{"formula": "rhombohedral LiVF3", "sg": "R3c", "xc": "the RPA on the spins' coupling (on r2SCAN+U's orbitals)", "remark": "too small to rank the orders", "lead of parallel spins by the RPA [meV per magnetic atom]": 0.0}
{"formula": "triclinic vanadium(III) oxyfluoride", "sg": "P1", "xc": "the RPA on the spins' coupling (on r2SCAN+U's orbitals)", "lead of parallel spins by the RPA [meV per magnetic atom]": -49}